First-principles data

Calculations on the (100) surface of β-La2WO6 (P212121) (ending in half a plane of La4O2 over 4 O, from the bulk band edges) with HSE06 yield a CBM depth below vacuum of 1.65 eV.
With r2SCAN+rVV10 and HSE06, we obtain for UO2Br (Cmcm) a static relative permittivity of 14.4.
With PBEsol, with HSE06's band energies, we obtain for monoclinic NaAsS₂ (P2₁/c) an acoustic-phonon share of the inverse hole mobility 1/μh (nearest 5%) of 5 %, a τm (holes) of 13 fs, a hole mobility along the highest-mobility axis (full matrix elements) of 18 cm2/V·s, a p-type Seebeck coefficient magnitude predicted by that model for 10¹⁸ carriers/cm³ of 510 μV K⁻¹, a m*_DOS,h (HSE06 bands) of 1.86 m_e and a hole mobility weighted by the density-of-states effective mass to the power 3/2 of 42 cm2/V·s.
Calculations on amorphous tin-germanium-tellurium (8 at.% Sn, 28 at.% Ge and 64 at.% Te) with r2SCAN+rVV10 (remark: a learned potential made the glass; its conductivities tend to be high) yield a Cahill-Pohl minimum thermal conductivity at 300 K of 0.26 W/(m·K), a glass-limit thermal conductivity from Cahill's formula for T ≫ ΘD of 0.27 W/(m·K), a longitudinal acoustic velocity of 2.38 km/s and a transverse sound velocity vt of 1.28 km/s.
With rVV10, we obtain for rock-salt NbC (Fm-3m) (remark: the same as without the splitting, since it is a metal in rVV10) an ω_max(Γ) with LO-TO splitting of 498 cm-1.
Calculations on monoclinic PdV₂S₂Se₄ (C2/m) with r2SCAN+D3(BJ) yield an atomic volume of 19.1 Å^3/atom.
With r2SCAN+rVV10, we obtain for CaAl2Se4 (Cccm) (at 600 K) a median speed of the phonons responsible for heat conduction along the hardest heat-flow direction of 1.6 km/s and a median lifetime of heat-carrying phonons along the direction of lowest thermal conductivity of 2.9 ps.
With r2SCAN, we obtain for tetragonal LaOsSi (P4/nmm) a CIELAB lightness L* of 71, an a* (CIELAB colour) of 0.00, a CIELAB yellow-blue coordinate b* of 1 and a CIELAB chroma C* of 1.
With r2SCAN, we obtain for cubic TiIrCdAl (F-43m) a crystallographic density Dx of 10.03 g cm⁻³, an average nearest-neighbour interatomic distance of 2.732 angstrom, a length of lattice vector a of 6.310 angstrom and an average Cd-site bond length (8 nearest neighbors) of 2.732 angstrom.
Calculations on vacancy-ordered double perovskite Rb₂SeBr₆ (under uniaxial strain of -1.2% in the [111] direction) with HSE06 yield a theoretical VBM–CBM gap of 2.65 eV.
With r2SCAN+rVV10, we obtain for monoclinic Bi₄Sb₃Te(001) surface (Pm) (terminated by Bi over SbTe and, on the other side, terminated by Bi over 2 Sb) an average surface formation energy of 0.54 J/m^2 and a mean direction-averaged surface stress (tensile positive) of 0.5 N/m.
Calculations on tetragonal RbMg₄Tl₅ (P4/mmm) with r2SCAN yield a reflectance (λ = 450 nm) of 59 %, a reflectance (λ = 550 nm) of 65 %, a reflectance (λ = 633 nm) of 88 % and a reflectance (λ = 650 nm) of 88 %.
With r2SCAN, we obtain for monoclinic HfCu₃Si₂ (C2/m) a G of 61.6 GPa, a Young's modulus (Y) of 163 GPa, a Poisson's ratio σ of 0.32, a crystallographic density Dx of 8.52 g cm⁻³, a bulk modulus under hydrostatic loading of 153 GPa and a universal anisotropy factor AU of 1.0.
Calculations on holes in YAl3O6 (C2/c) with r2SCAN+SOC yield a maximum S²σ/τ at 300 K of 9.7 ×10¹⁰ W/(m K² s), a maximum S²σ/τ at 600 K of 17 ×10¹⁰ W/(m K² s) and a maximum S²σ/τ at 900 K of 20 ×10¹⁰ W/(m K² s).
With r2SCAN, we obtain for rhombohedral Ta₃W (R-3m) a nearest-neighbour Ta–Ta distance of 2.82 angstrom and a nearest-neighbour bond length d(Ta–W) of 2.82 angstrom.
Calculations on Hf2Zr2Ti (Cmcm) with r2SCAN yield a G of 45 GPa and a Young's modulus (Y) of 117 GPa.
With r2SCAN+rVV10 with HSE06 band edges, we obtain for the CdSe(11-20) [P6₃mc]/Tm₂O₂S(01-11) [P-3m1] interface (remark: 4f levels left out) a valence band offset Ev(CdSe) − Ev(Tm₂O₂S) of 0.51 eV and a conduction band offset Ec(CdSe) − Ec(Tm₂O₂S) of -2.17 eV.
With r2SCAN, we obtain for tetragonal LaAuIn₆ (P4/mmm) a bulk modulus B of 61 GPa.
With r2SCAN, we obtain for monoclinic Ga₂SSeTe (Cc) a ΔEf of -0.62 eV/atom.
Calculations on Nb3PdC (Cmcm) with r2SCAN yield a product of resistivity and electron mean free path along the least favourable axis of 18.4 ×10⁻¹⁶ Ω m².
Calculations on orthorhombic Ca₂RuIrGe₂ (Ibam) with r2SCAN yield a dip position in the reflection spectrum of 470 nm and a R at the reflectance dip of 36 %.
With r2SCAN, we obtain for Ba2Rh3InSn4 (P-4m2) an imaginary part of the interband dielectric function at 0.5 eV of 68, an imaginary part of the interband dielectric function at 0.75 eV of 37, an imaginary part of the interband dielectric function at 1 eV of 30, an imaginary part of the interband dielectric function at 1.25 eV of 23, an imaginary part of the interband dielectric function at 1.5 eV of 15 and an imaginary part of the interband dielectric function at 2 eV of 15.
Calculations on C6H4BBrO2 (C2/c) (-1.5% biaxial strain in the (001) plane) with r2SCAN+D3(BJ) yield an electron effective mass of 1.49 m_e.
With r2SCAN, we obtain for cubic SrCa₁₂Ag₆ (Im-3) a density of states at the Fermi energy of 0.63 per eV per atom.
Calculations on hexagonal ScIr₃B₃ (P6₃/m) with r2SCAN yield a G of 76.6 GPa, a Young's modulus (Y) of 202 GPa, a Poisson's ratio σ of 0.32, a crystallographic density Dx of 12.7 g cm⁻³, a bulk modulus under hydrostatic loading of 179 GPa and a universal anisotropy factor AU of 0.38.
With r2SCAN, we obtain for tetragonal BaGa (I4/mmm) a crystallographic density Dx of 5.36 g cm⁻³.
Calculations on orthorhombic Ba₃PN (Pmc2₁) with r2SCAN+rVV10 yield a G of 11.1 GPa, a Young's modulus (Y) of 29.8 GPa, a Poisson's ratio σ of 0.34, a crystallographic density Dx of 4.92 g cm⁻³, a bulk modulus under hydrostatic loading of 26.3 GPa and a universal anisotropy factor AU of 2.6.
With r2SCAN+rVV10, we obtain for RbNaTl2Cl4 (P2/m) an electron mass parallel to the b-axis of 0.62 m_e, an effective mass of electrons at an angle of 18° to the normal of the (100) plane of 0.66 m_e and an electron effective mass at 18° from the c axis of 1.7 m_e.
Calculations on RbKC2O2 (Cmcm) (+3% uniaxial strain along [010]) with HSE06 yield an atomic volume of 18.3 Å^3/atom.
Calculations on cubic Cu₆ScO₈Cl (Fm-3m) with r2SCAN yield a Cu 3d projected DOS at the Fermi level (states/eV per Cu atom) of 0.13, a Sc 3d projected DOS at the Fermi level (states/eV per Sc atom) of 0.012, a Cl 3p projected DOS at the Fermi level (states/eV per Cl atom) of 0.013 and an O 2p projected DOS at the Fermi level (states/eV per O atom) of 0.12.
With r2SCAN+rVV10, we obtain for triclinic Zn₂Pb₂BiAsSb₂ (P1) a ΔEf of 0.03 eV/atom.
Calculations on cubic U₃Pd₃Sb₄ (I-43d) with r2SCAN yield a VB1–VB2 splitting in the spin channel of the VBM of 0.00 eV.